Calculations on GeIrSe [P2_1/c] with r2SCAN+rVV10 yield a volume of the conventional unit cell of 215.3 Å³ and a number of formula units Z of 4.

Calculations on BaNiO3 [Pm-3m] with GGA-PBEsol yield a volume of the conventional unit cell of 58.36 Å³, a number of formula units Z of 1 and a volume per atom of 11.67 Å³.

Calculations on Sr2PdSn6 [P-3m1] with r²SCAN yield a volume of the conventional unit cell of 242.8 Å³, a number of formula units Z of 1 and a volume per atom of 26.98 Å³.

Calculations on Ti4CuAgAl6 [C2/m] with DFT-LDA yield a volume of the conventional unit cell of 356.9 Å³ and a number of atoms in the cell of 24.

With PBE+D3(BJ), we obtain for BiAsSe2Te [R3m] a volume of the conventional unit cell (hexagonal axes, 15 atoms) of 399.5 Å³.

Calculations on NaY2CuSn2 [P3m1] with GGA-PBEsol yield a volume of the conventional unit cell of 138.2 Å³ and a number of formula units Z of 1.

With r²SCAN, we obtain for Pb2STe [Pmc2_1] a volume of the conventional unit cell of 263.5 Å³ and a number of atoms in the cell of 8.

With r²SCAN, we obtain for Fe5OsAl2 [P-4m2] a volume of the conventional unit cell of 99.52 Å³ and a number of atoms in the cell of 8.

With MACE-MPA-0+D3(BJ) (machine-learned potential), we obtain for RbKCaSnO4 [P2/m] a volume of the conventional unit cell (Z = 1) of 124.1 Å³.

With r²SCAN, we obtain for BaCu2O3 [Cmmm] a volume of the conventional unit cell of 179.0 Å³ and a number of atoms in the cell of 12.

With r²SCAN, we obtain for Ca2Pt2Si [C2/c] a volume of the conventional unit cell (Z = 4) of 413.0 Å³.

Calculations on CdSe (cadmium(II) selenide) [Fm-3m] with DFT-LDA yield a volume of the conventional unit cell (8 atoms) of 173.7 Å³.

Calculations on trigonal barium silicide [P-3m1] with r²SCAN yield a volume of the conventional unit cell (3 atoms) of 76.59 Å³ and a volume per atom of 25.53 Å³.

Calculations on NaNbO3 [Pm-3m] with DFT-LDA yield a volume of the conventional unit cell of 59.16 Å³, a number of atoms in the cell of 5 and a volume per atom of 11.83 Å³.

Calculations on Cd4SSe3 [P-4m2] with GGA-PBEsol yield a volume of the conventional unit cell (8 atoms) of 217.8 Å³.

Calculations on TaHf2C3 [P-3m1] with GGA-PBEsol yield a volume of the conventional unit cell of 70.46 Å³, a number of formula units Z of 1 and a volume per atom of 11.74 Å³.